| Compound | Space group | System | Method | Remark | Result | observed |
|---|---|---|---|---|---|---|
| Rb2LiGaAs2 | Ibam | - | r2SCAN+rVV10 shifted to the HSE06 gap | - | calculated absorption onset relative to the band gap 0.20 eV; direct absorption onset at α = 10 μm⁻¹ 2.37 eV; α at 589 nm (direct transitions only) 2.0 per μm; η_max of an ideal 0.5 μm thick solar cell (direct transitions only) 21.3 % | - |
| orthorhombic Si2N2O(010)/orthorhombic Ag2SO4(001) interface | - | - | r2SCAN+rVV10 with HSE06 band edges | - | hole barrier from the film into the substrate 0.0997 eV; electron barrier from the substrate into the film 3.59 eV | - |
| Al3NbO7 | Cmcm | - | B3LYP | - | min. optical phonon freq. at Γ (imag. as negative) -184.5 cm⁻¹ | - |
| InTa3S6 | P63/mcm | - | DFT (r2SCAN) | - | spectral width of the hyperbolic regime 0.30 eV; interband ε2 averaged over 800–2500 nm 2.5 | - |
| BaAuScS3 | P21/m | - | DFT (r2SCAN) | - | EFG tensor eigenvalue Vzz for Ba -5.14 ×10²¹ V/m²; EFG asymmetry parameter η at the Ba site 0.16; absolute value of eQV_zz/h at the barium nucleus 29.3 MHz; highest pure quadrupole resonance frequency of barium 14.7 MHz; EFG tensor eigenvalue Vzz for Sc -1.84 ×10²¹ V/m²; EFG asymmetry parameter η at the Sc site 0.80 | - |
| orthorhombic Cu2SnTe3(010) grown on fcc Pb(110) | - | - | r2SCAN+rVV10 | - | work of separation (WoS) 0.45 J/m²; minimum atom–atom distance between film and substrate 2.78 Å; CPD 0.67 eV | - |
| CsPbSiO3F | P-6m2 | - | SevenNet-0+D3(BJ) (machine-learned potential) | - | min. optical phonon freq. at Γ (imag. as negative) -172.4 cm⁻¹ | - |
| Li2PbSnSeS3 | Cm | - | DFT (r2SCAN) | - | electron effective mass for density of states calculations 1.1 m0; effective conduction band density of states (300 K) 2.8e+19 per cm³; energy offset of the second conduction band from the first 0.72 eV; effective mass (holes) 0.72 m0; density of states effective mass of holes 2.6 m0; VB effective density of states at 300 K 1e+20 per cm³ | - |
| SiO2 | Cc | (110) surface, ending in O over Si and, on the other side, ending in O over SiO | DFT (r2SCAN) | - | mean E_surf 1.39 J/m²; ESS − EV (filled surface states) 3.60 eV; depth of empty surface states below the conduction band minimum 0.95 eV; mean surface stress (fxx + fyy)/2 (tension positive) 0.2 N/m | SiO2 (amorphous): mean surface energy = 0.27 J/m² (surface enthalpy) |
| Ba2NiSi3 | Fmmm | - | DFT (r2SCAN) | - | interband ε2 averaged over 800–2500 nm 24 | - |
| Nb2MoO7 | P21/c | - | r2SCAN+rVV10 | - | atomic volume 11.7 A^3/atom | - |
| loellingite FeAs2(001) grown on monoclinic Ba2Bi2O5(100) | - | - | r2SCAN+rVV10 | - | work of separation (WoS) 1.07 J/m²; minimum atom–atom distance between film and substrate 1.78 Å; potential step due to the interface dipole 1.32 eV | - |
| SrInPuO6 | P-31c | - | DFT (r2SCAN) | - | effective mass of holes in the a–b plane 12 m0; hole effective mass along [001] 3.6 m0 | - |
| BaSrV4N8 | P-31m | calculated at 300 K | DFT (r2SCAN) | - | phonon frequency below which 50% of the heat is carried for a grain size of 100 nm 79 cm⁻¹; phonon frequency below which 90% of the heat is carried for a grain size of 100 nm 321 cm⁻¹ | - |
| MgPtO3 | R3c | calculated at 300 K | DFT (r2SCAN) | - | lattice contribution to the thermal conductivity along a within one grain of size 100 nm 16 W/m·K; lattice thermal conductivity κL of an individual 100 nm crystallite along the b axis 16 W/m·K; phonon thermal conductivity in the c direction inside one 100 nm grain 19 W/m·K | - |
| Cmcm InBr(010) on F-43m GaSb(110) | - | - | r2SCAN+rVV10 with HSE06 band edges | - | hole barrier from the film into the substrate -0.46 eV; electron barrier from the substrate into the film 0.23 eV | - |
| NiZnAl4 | I41/amd | - | DFT (r2SCAN) | - | Ni 3d PDOS at EF (states/eV/Ni atom) 0.21; Zn 3d PDOS at EF (states/eV/Zn atom) 0.010; Al 3p PDOS at EF (states/eV/Al atom) 0.30 | - |
| rhombohedral DyOF | - | holes | r2SCAN with spin–orbit coupling | - | Seebeck coefficient (1e+18 cm⁻³ doping, 300 K) 722 μV/K; Seebeck coefficient (1e+19 cm⁻³ doping, 300 K) 524 μV/K; Seebeck coefficient (1e+20 cm⁻³ doping, 300 K) 325 μV/K; Seebeck coefficient (1e+21 cm⁻³ doping, 300 K) 130 μV/K | - |
| LaPdBi | P6_3mc | - | r2SCAN+rVV10 | - | real part of the dielectric function at 633 nm 16; ε″(633 nm) 29 | - |
| TaFe6P4 | P-6m2 | - | DFT (r2SCAN) | - | magnitude of the Ta spin magnetic moment with spin-orbit coupling 0.21 μB | - |
| HgMg2S2Te | P3m1 | +1% axial strain in the [0001] direction | revTPSS | - | strain-induced change in total energy 0.459 meV/atom; σ_uniaxial (tensile > 0) 0.556 GPa | - |
| Y2MnO4(AsO4) | I-4m2 | - | r2SCAN+U | - | atomic volume 13.1 A^3/atom | - |
| MgBeO2 | Pna2_1 | Li replacing Be | r2SCAN with HSE06 band edges | further charges may be stable | emission FWHM at 300 K for electron capture in charge state 0 0.82 eV | - |
| ScCo3B2(10-10) surface | P6/mmm | terminated by B over 2 Co and, on the other side, terminated by ScCo over B | DFT (r2SCAN) | - | mean E_surf 2.54 J/m²; mean surface stress (fxx + fyy)/2 (tension positive) 0.2 N/m | - |
| CeNi4B | P6/mmm | - | DFT (r2SCAN) | - | largest local spin moment inside an integration sphere 0.36 μB | - |
| Ag6V2O5(AsO4)2 | C2/c | - | DFT (r2SCAN) | - | VB1–VB2 splitting 0.00 eV | - |
| TiNiGe | Pnma | holes | r2SCAN with spin–orbit coupling | The undoped crystal's own electrons and holes change the coefficient by 10 μV/K or more up to 10²¹ per cm³ at 300 K, up to 10²¹ at 600 K and up to 10²¹ at 900 K, and the second set's often at heavier doping and lower temperature too. Those values, of which some even have their sign reversed, hang on the overlap, and on giving electrons and holes the same relaxation time. HSE06 gives these bands no gap | maximum power factor per unit relaxation time (PF/τ) at 300 K 5.7 ×10¹⁰ W/(m K² s); maximum power factor per unit relaxation time (PF/τ) at 600 K 3.3 ×10¹⁰ W/(m K² s); maximum power factor per unit relaxation time (PF/τ) at 900 K 0.30 ×10¹⁰ W/(m K² s) | - |
| YGe2(110) surface | Cmcm | terminated by Y over Ge | DFT (r2SCAN) | - | outward relaxation of surface Y atoms relative to the slab center -0.23 Å | - |
| Nb3Te5Se | Cm | - | HSE06+D3(BJ) | - | electronic density of states near the Fermi level (within about 0.4 eV) 0.604 states/eV per atom; energy of mixing ΔE_mix (reference states: NbSe2 and NbTe2, both in space group R3m) 10.03 meV/atom | - |
| Zn2MoO4(TeO3) | P21 | interstitial H | r2SCAN with HSE06 band edges | - | luminescence band width at 300 K for capture of a hole by the defect with charge 0 0.66 eV | - |
| Rb2FeF5 | P4/mmm | - | TASK | - | magnetization M 0.00 μ_B/atom | - |
| Zn2Ni3SbO8 | R-3m | - | r2SCAN+U | - | magnitude of the Ni spin magnetic moment with spin-orbit coupling 1.53 μB | - |